| compound | symmetry | system | theory | remark | result | experimental value |
|---|---|---|---|---|---|---|
| NaTlS3 | Cm | (110) surface | r2SCAN+rVV10 | - | surface energy σ 0.29 J/m2 | - |
| Mg14NbZn | Amm2 | - | r2SCAN meta-GGA | - | density of states at the Fermi level 0.39 per eV per atom | - |
| CaCuN | #15 | - | r2SCAN shifted to the HSE06 gap | - | calculated absorption onset relative to the band gap 0.00 eV; photon energy hν at the 10 per micron onset of direct absorption 2.05 eV; direct-transition absorption coefficient α(589 nm) 12 per μm; ideal solar cell efficiency for a 0.5 μm thick absorber with direct absorption only 31.6 % | - |
| WTiV2C4 | #25 | - | SevenNet-0 (machine-learned potential) | without LO-TO splitting | maximum zone-center phonon frequency (no LO-TO splitting) 626 1/cm | - |
| SmAlO3 | Pnma | - | vdW-DF2 | - | formation enthalpy -3.60 eV per atom | formation enthalpy = -1790 kJ/mol, or -3.7104 eV/atom (perovskite, 298 K) |
| orthorhombic MoGe2 | - | dilute-limit Ru incorporation | r2SCAN meta-GGA | it replaces Mo | E_sol at the solubility limit 0.80 eV; solute-induced volume change -1.6 Å³ per solute atom | - |
| ordered HfGa0.75Al0.25 | #25 | - | r2SCAN meta-GGA | - | reflectance at a wavelength of 450 nm 38 %; reflectance at a wavelength of 550 nm 43 %; reflectance at a wavelength of 633 nm 47 %; reflectance at a wavelength of 650 nm 49 % | - |
| Ra2La(CO3)3F | #11 | - | r2SCAN meta-GGA | - | E above hull 1 meV atom⁻¹; cohesive energy 6.12 eV per atom; ρ_calc 5.72 g cm⁻³; formation enthalpy with spin-orbit coupling -2.605 eV per atom | - |
| Ni2CuAl4 | #160 | - | HSE06 hybrid DFT | - | calculated bandgap energy 0.00 eV | - |
| Fe4RhIr3 | #47 | - | r2SCAN meta-GGA | - | Rh-site V_zz -1.80 ×10²¹ V/m²; Rh quadrupolar asymmetry parameter η_Q 0.18 | - |
| Cu3Al | #139 | - | r2SCAN meta-GGA | - | unscreened free-carrier plasma energy ħω_p 8.66 eV; smallest principal Drude plasma energy ħω_p 8.24 eV; lowest bulk plasmon energy 17.91 eV; −ε′/ε″ (633 nm) 3.8; α_s (opaque sample) 22 %; VLT (10 nm film) 53 % | - |
| SrMgZnN2 | #107 | - | SevenNet-l3i5 (machine-learned potential) | - | atomic volume 16.4 Å³ per atom | - |
| La3Au3Bi4 | #220 | Au self-interstitial, at the chemical potential limit most favorable to the defect | r2SCAN+rVV10 with HSE06 band edges | - | energy of defect formation with the Fermi level at the gap centre 0.62 eV | - |
| Th2C | #166 | - | r2SCAN meta-GGA | - | formation enthalpy -0.26 eV per atom | - |
| InVO4-III (011) surface | - | - | r2SCAN meta-GGA | - | surface IP 7.91 eV | - |
| Ca3CrN4 | Pnma | - | r2SCAN + spin-orbit coupling | - | spin-splitting energy ΔE (VB) 0.00 meV; coefficient α of the SOC-induced valence-band spin splitting 0.00 eV Å; energy separation of the spin-split conduction bands 0.00 meV; CB spin-splitting coefficient α 0.00 eV Å | - |
| VCo4Ga3 | #65 | Cmmm chemical order, 33% hetero-pairs | GGA-PBEsol | - | atomic volume 11.5 Å³ per atom | - |
| Co3Ge | I4/mmm | - | r2SCAN meta-GGA | without LO-TO splitting | maximum zone-center phonon frequency (no LO-TO splitting) 286 1/cm | - |
| K3Am(PO4)2 | #11 | - | r2SCAN meta-GGA | - | per-atom electron population of the occupied P(3p) states 1.1; P 3p-band center vs. VBM (occupied states) -6.41 eV; per-atom electron population of the occupied O(2p) states 5.0; O 2p-band center vs. VBM (occupied states) -4.07 eV | - |
| TiNbAs | #62 | - | r2SCAN meta-GGA | - | N_3d(E_F) of Ti in states/(eV·Ti atom) 0.85; N_4d(E_F) of Nb in states/(eV·Nb atom) 0.46; N_4s(E_F) of As in states/(eV·As atom) 0.009; N_4p(E_F) of As in states/(eV·As atom) 0.072 | - |
| glassy 38.1Ta2O5·41.3HfO2·11.9Al2O3·8.7Nb2O5 | - | - | r2SCAN+rVV10 | a learned potential made the glass | harmonic vibrational heat capacity per unit mass at 100 K 0.136 J/(g K); harmonic vibrational heat capacity per unit mass at 150 K 0.201 J/(g K); harmonic vibrational heat capacity per unit mass at 200 K 0.252 J/(g K); harmonic vibrational heat capacity per unit mass at 250 K 0.291 J/(g K); harmonic vibrational heat capacity per unit mass at 300 K 0.321 J/(g K); harmonic vibrational heat capacity per unit mass at 400 K 0.361 J/(g K) | - |
| CaLa2RhO6 | P21/c | - | r2SCAN meta-GGA | - | Bader volume averaged over Ca sites 10.7 Å3; Bader volume averaged over La sites 18.3 Å3; Bader volume averaged over Rh sites 10.8 Å3; Bader volume averaged over O sites 13.1 Å3 | - |
| CaCu(SeO3)2 | #15 | - | r2SCAN meta-GGA | - | mean vibrational wavenumber of the Ca sublattice 186 1/cm; mean vibrational wavenumber of the Cu sublattice 210 1/cm; mean vibrational wavenumber of the Se sublattice 256 1/cm; mean vibrational wavenumber of the O sublattice 431 1/cm | - |
| Y3Cu4Zn2 | #38 | - | r2SCAN meta-GGA | - | C11 114 GPa; C12 74.4 GPa; C13 74.7 GPa; C22 119 GPa; C23 60.8 GPa; C33 119 GPa | - |
| ordered Fe3Sn0.5Ge0.5 | #187 | - | r2SCAN meta-GGA | - | magnetic moment per atom 1.97 μB/atom | - |
| TaMnTe3 in bilayer form | - | - | r2SCAN+rVV10 | this method failed a lab check: work of separation | separation work 0.326 J/m2 | - |
| Li2ZnSnS4 (010) surface | #7 | - | r2SCAN meta-GGA | - | surface energy σ 0.36 J/m2 | - |
| P-3m1 La2O2S(01-11) on C2/c BiVO4(110), fit 2 | - | - | r2SCAN+rVV10 | - | interface separation energy 0.632 J/m2; shortest distance across the interface 2.11 Å; interfacial dipole -0.175 eV | - |
| Dy9Sb5O5 | #85 | recoil-free γ-ray resonance absorption by antimony-121 | r2SCAN meta-GGA | - | average isomer shift relative to InSb 1.70 mm/s | - |
| V12Ga2SiGe | Fm-3 | - | r2SCAN meta-GGA | - | formation enthalpy -0.33 eV per atom | - |
| SrCu2In3 | #191 | - | r2SCAN meta-GGA | - | lightness in the CIE L*a*b* color space 84; CIELAB a* 0.00; CIE b* 4; CIELAB chroma 4 | - |
| MgCoC | #65 | - | r2SCAN meta-GGA | - | ρ_calc 4.33 g cm⁻³; energy above the convex hull of competing phases 323 meV atom⁻¹; cohesive energy 4.36 eV per atom; DOS(E_F) 0.30 per eV per atom | - |